Simulation summary

Crystal & Symmetry & System & Functional & Result \\
\hline
SnTa2O6 & C2/c & interstitial H, in the growth that favours it most & r2SCAN with HSE06 band edges & E$_{f}$(q = +1, E$_{F}$ = E$_{VBM}$) -0.34 eV; E$_{f}$(q = -1, E$_{F}$ = E$_{VBM}$) 4.43 eV \\
Cd$_{2}$SiO$_{4}$ (cadmium orthosilicate) & #148 & - & HSE06 & computed energy band gap 3.5 eV \\